Calculated properties

Crystal & Space group & Functional & Result \\
\hline
Co$_5$RhTe$_{12}$ & C2/m, No. 12 & r2SCAN+rVV10 & ΔH$_f$ -0.20 eV per atom \\
LiCuAl$_2$Te$_4$ & I-4, No. 82 & PET-MAD-S 1.6 (machine-learned potential) & average volume per atom 28.5 Å³ per atom \\
Ca$_3$Pt$_2$P$_4$ & C2/m, No. 12 & DFT-r2SCAN & CIE 1976 lightness 66; CIELAB a* -2; b* coordinate in CIELAB colour space -4; C* 5 \\
Co$_2$ZnGa$_2$ & P4/mbm, No. 127 & DFT-r2SCAN & bulk modulus 145 GPa \\